Crystal & Theory & Valence band offset Ev(film) − Ev(substrate) [eV] & Conduction band offset Ec(film) − Ec(substrate) [eV] \\
\hline
CuBSe₂ (101)/PdS₂ (001) & r2SCAN+rVV10 with HSE06 band edges & 0.205 & 1.64 \\